formula; symmetry; theory; result
CaCdSi2P4; I-4; r2SCAN+rVV10; conventional cell volume (Z = 2) 343.8 Å³
Co5 Mn1; P-62m, hexagonal; r2SCAN; unit cell volume (6 atoms) 67.50 Å³